Calculated properties

carbon bisulfide (Pa-3, No. 205) (at 2 gigapascals) was studied in rVV10, where its ΔH relative to P42/mnm equals -9.49 meV per atom.